| Compound | Symmetry | Theory | Electron deformation potential [eV] |
|---|---|---|---|
| LiSiS2 | P2/m | strained cells' levels (r²SCAN, without spin-orbit coupling) | 6.3 |